## reidite (zirconium silicate) (I4<sub>1</sub>/a)
DFT-r2SCAN results
total magnetic moment per atom: 0.0 μB per atom

## Sr2Bi2O7 (Imma), -0.8% uniaxial strain along [001]
DFT-HSE06 results
unit-cell edge length a: 7.783 angstrom
b-axis length: 10.81 angstrom
lattice parameter c: 7.808 angstrom
density: 7.130 g/cm³
average nearest-neighbor distance: 2.136 angstrom
distance from oxygen to the closest atom in its first coordination shell: 2.030 angstrom

## rubidium perrhenate (I4<sub>1</sub>/a)
DFT-r2SCAN results
number of 4p electrons per rubidium atom in filled states: 6.0
occupied Rb 4p band center relative to the valence band maximum: -7.38 eV
number of 5d electrons per rhenium atom in filled states: 3.9
occupied Re 5d band center relative to the valence band maximum: -3.75 eV
number of 2p electrons per oxygen atom in filled states: 4.7
occupied O 2p band center relative to the valence band maximum: -1.58 eV

## Hf3NbC2As2 (P3m1)
DFT-r2SCAN results
bulk modulus B<sub>0</sub>: 189 GPa

## Y<sub>2</sub>PtGe<sub>6</sub> (Amm2)
DFT-r2SCAN results
formation energy from the elements: -0.6 eV/atom

## cubic GdNiSb
DFT-r2SCAN results
number of 5d electrons per gadolinium atom in filled states: 2.4
occupied Gd 5d band center relative to the valence band maximum: -2.51 eV
number of 4f electrons per gadolinium atom in filled states: 7.1
occupied Gd 4f band center relative to the valence band maximum: -4.93 eV
number of 3d electrons per nickel atom in filled states: 8.9
occupied Ni 3d band center relative to the valence band maximum: -1.65 eV

## Ni<sub>5</sub>CuAl<sub>4</sub> (P4/mmm)
DFT-r2SCAN results
mean Bader effective charge Q<sub>B</sub> of Ni: -1.51 e
mean Bader effective charge Q<sub>B</sub> of Cu: -0.06 e
mean Bader effective charge Q<sub>B</sub> of Al: 1.90 e

## FeTi<sub>3</sub>Te<sub>6</sub> (R-3)
DFT-r2SCAN results
Fe 3d partial density of states at the Fermi level per eV per Fe atom: 0.74
Ti 3d partial density of states at the Fermi level per eV per Ti atom: 0.71
Te 5s partial density of states at the Fermi level per eV per Te atom: 0.011
Te 5p partial density of states at the Fermi level per eV per Te atom: 0.092

## ZnSn(BO3)2 (R-3)
r²SCAN+rVV10 results
volume: 10 Å3/atom

## In<sub>4</sub>Al<sub>2</sub>NAs<sub>5</sub> (P3m1)
PBE0 results
remark: doubtful: the run may have ended in a false, metastable or unconverged electronic or spin state
calculated E<sub>g</sub>: 0.5 eV

## Y2AuGa2 (C2/m)
DFT-r2SCAN results
44 component of the elastic stiffness tensor in Voigt notation: 57.6 GPa
55 component of the elastic stiffness tensor in Voigt notation: 51.3 GPa
66 component of the elastic stiffness tensor in Voigt notation: 53.4 GPa
15 component of the elastic stiffness tensor in Voigt notation: -0.4 GPa
25 component of the elastic stiffness tensor in Voigt notation: 12.4 GPa
35 component of the elastic stiffness tensor in Voigt notation: 6.6 GPa

## TaMnCoAl (F-43m), mobile holes (h⁺)
HSE06 with spin–orbit coupling results
S at carrier concentration 1e+18 cm⁻³ and T = 900 K: 717 μV K⁻¹
S at carrier concentration 1e+19 cm⁻³ and T = 900 K: 528 μV K⁻¹
S at carrier concentration 1e+20 cm⁻³ and T = 900 K: 337 μV K⁻¹
S at carrier concentration 1e+21 cm⁻³ and T = 900 K: 185 μV K⁻¹

## Hf<sub>5</sub>Al<sub>3</sub>C (P6<sub>3</sub>/mcm)
DFT-r2SCAN results
density of states at the Fermi energy including spin-orbit interaction: 0.67 per eV per atom
SOC-corrected cohesive energy: 5.92 eV/atom

## Ti<sub>2</sub>Co<sub>3</sub>Si (P6<sub>3</sub>/mmc)
DFT-r2SCAN results
formation energy from the elements: -0.5 eV/atom

## C7H9N3S (P21/c)
r²SCAN+rVV10 results
calculated smallest valence-to-conduction band separation at the same k-point: 3.52 eV

## YHBr2 (R3m)
r²SCAN+rVV10 shifted to the HSE06 gap results
refractive index for 589 nm light polarised normal to the c axis: 2.17
refractive index n in the crystallographic c direction at λ = 589 nm: 2.08

## metacinnabar (mercury sulfide), interstitial mercury (Hg<sub>i</sub>), optimal growth conditions for forming the defect
r²SCAN+rVV10 with HSE06 band edges results
remark: further charges may be stable; From another starting structure this defect rearranged the whole cell, so a lower form exists, its energies are upper limits, and its levels may be wrong
formation energy for E<sub>F</sub> in the middle of the band gap: -0.17 eV

## FeSb<sub>2</sub>F<sub>8</sub> (P-1)
r²SCAN+U+rVV10 results
hydrostatic pressure coefficient of the energy gap: -7.3 meV/GPa
calculated bandgap volume deformation potential α<sub>V</sub>: 0.23 eV
calculated dE_g^dir/d ln V: 0.28 eV
logarithmic derivative of the magnetic moment with respect to volume: 0.01
hydrostatic bulk modulus: 31.0 GPa

## Pu2P3N7 (P21212)
DFT-r2SCAN results
G: 109 GPa
tensile modulus: 275 GPa
Poisson's coefficient ν: 0.26
density: 7.83 g/cm³
hydrostatic bulk modulus: 186 GPa
universal anisotropic index: 0.16

## Sr<sub>2</sub>Ni<sub>2</sub>Ga<sub>3</sub> (C2/m)
DFT-r2SCAN results
ε″ (interband, 3 eV): 9.7
ε″ (interband, 5 eV): 6.2

## ordered WSe<sub>1.5</sub>Te<sub>0.5</sub>, sulfur replacing selenium (SSe) (site 1 of 3) in a sheet, 16.7% S doping
mBEEF results
remark: doubtful
electron affinity: 5.4 eV

## K<sub>2</sub>TeClF<sub>5</sub> (P2<sub>1</sub>/c)
DFT-r2SCAN results
m<sub>e</sub>* (DOS): 3.7 m0
N<sub>C</sub> (300 K): 1.8e+20 per cm³
gap to the next-higher conduction band: 0.00 eV
effective hole mass: 37 m0
valence-band density-of-states effective mass: 17 m0
300 K effective density of valence-band states N<sub>V</sub>: 1.8e+21 per cm³

## Rb3Er(PO4)2 (P-3m1)
DFT-r2SCAN results
EFG V<sub>zz</sub> (P): -2.45 ×10²¹ V/m²
η of the EFG at P: 0.00

## MnZrCl<sub>6</sub> (R-3)
r²SCAN+U+rVV10 results
volume: 24 Å3/atom